{"compound": "CaIn2", "space_group": "P63/mmc", "system": "+3% biaxial strain in the (11-20) plane", "method": "r²SCAN", "unit cell dimension a [Å]": 4.995, "lattice parameter c [Å]": 8.046, "D_calc [g/cc]": 5.277, "average nearest-neighbor distance ⟨d_NN⟩ [Å]": 3.051, "shortest Ca–neighbor distance in the first coordination shell [Å]": 3.264, "distance from calcium to the furthest atom in its first coordination sphere [Å]": 4.024, "expt.": "unstrained CaIn2 (CaIn2 type, P63/mmc): a = 4.9, c = 7.75 Å"}
{"compound": "ordered Mg1.5Zn4.5Pd", "space_group": "Immm, #71", "method": "r²SCAN", "unscreened Drude plasma energy [eV]": 5.98, "minimum unscreened plasma energy over polarizations [eV]": 5.18, "lowest bulk plasmon energy [eV]": 12.25, "LSPR quality factor −ε′/ε″ (λ = 633 nm)": 0.97, "percentage of solar radiation absorbed by an opaque slab [%]": 22, "luminous transmittance of a 10 nm thick film [%]": 21}
{"compound": "Mo3Se4", "space_group": "R-3", "method": "r²SCAN", "bulk modulus [GPa]": 32}
{"compound": "VKO2Cl", "space_group": "P21/m, #11", "method": "r²SCAN+U", "E_f [eV atom⁻¹]": -2.27}
{"compound": "chalcopyrite ZnGeN2", "method": "r²SCAN", "m_e* in the ab plane [m_0]": 0.20, "conduction-band effective mass along c [m_0]": 0.19}
{"compound": "BiAgPd3", "space_group": "P21/m, #11", "method": "r²SCAN", "density of states at the Fermi level with spin-orbit coupling [per eV per atom]": 0.44}
{"compound": "Y6Zn2Ga", "space_group": "Immm", "method": "r²SCAN", "ħω_p [eV]": 1.68, "RMS Fermi velocity [×10⁵ m/s]": 1.95, "ρ_0 × λ [×10⁻¹⁶ Ω m²]": 37.4, "minimum unscreened plasma frequency [eV]": 1.41, "largest principal plasma frequency [eV]": 1.80, "ρ_0λ along the best axis [×10⁻¹⁶ Ω m²]": 33.3}
{"compound": "PdZrGe", "space_group": "Pnma, #62", "method": "r²SCAN", "remark": "may be too low, without LO-TO splitting", "highest phonon frequency ω_max [cm⁻¹]": 256}
{"compound": "Rb2SrC2O6", "space_group": "R-3m, #166", "method": "r²SCAN", "E_hull [meV atom⁻¹]": 5, "E_coh [eV atom⁻¹]": 5.38, "D_calc [g/cc]": 3.61}
{"compound": "WCd2MgN4", "space_group": "I-42m, #121", "method": "r²SCAN", "cell volume per atom [Å³/atom]": 14.5}
{"compound": "tetragonal SnF4(001)/cubic ZnSe(100) interface", "method": "r²SCAN+rVV10", "work of separation W_sep [J/m²]": 0.41, "shortest nearest-neighbour distance across the interface [Å]": 2.29, "interfacial dipole [eV]": 1.21}
{"compound": "Rh on CdTe(001)", "method": "r²SCAN with HSE06 band edges", "remark": "this method failed a lab check: a barrier's change between two contacts on one III–V crystal; this method failed a lab check: a barrier's change between two nitrides or other such compounds on Si or Ge", "n-type Schottky barrier height [eV]": 0.38, "p-type Schottky barrier height [eV]": 0.86}